First-principles data

CaMgIrSn [Cmc2_1, orthorhombic] by r2SCAN -> number of electrons in occupied 5d states per Ir atom 8.6, band center ε_5d − E_F of occupied Ir states -2.24 eV, number of electrons in occupied 5s states per Sn atom 1.6, band center ε_5s − E_F of occupied Sn states -7.78 eV, number of electrons in occupied 5p states per Sn atom 3.5, band center ε_5p − E_F of occupied Sn states -2.89 eV
Y3IrGa3Ge2 [P-62m, hexagonal] by r2SCAN -> number of electrons in occupied 4d states per Y atom 2.1, band center ε_4d − E_F of occupied Y states -3.00 eV, number of electrons in occupied 5d states per Ir atom 8.0, band center ε_5d − E_F of occupied Ir states -3.23 eV, number of electrons in occupied 4s states per Ga atom 1.1, band center ε_4s − E_F of occupied Ga states -7.33 eV
Zr7As4 [C2/m] by r2SCAN -> number of electrons in occupied 4d states per Zr atom 3.2, band center ε_4d − E_F of occupied Zr states -1.92 eV, number of electrons in occupied 4s states per As atom 1.5, band center ε_4s − E_F of occupied As states -11.68 eV, number of electrons in occupied 4p states per As atom 3.7, band center ε_4p − E_F of occupied As states -3.83 eV
CdZnSe2 [P-4m2, tetragonal] by r2SCAN+rVV10 -> number of electrons in occupied 4d states per Cd atom 10, occupied Cd 4d band centre relative to the VBM -7.97 eV, number of electrons in occupied 3d states per Zn atom 10, occupied Zn 3d band centre relative to the VBM -6.39 eV, number of electrons in occupied 4p states per Se atom 5.2, occupied Se 4p band centre relative to the VBM -2.30 eV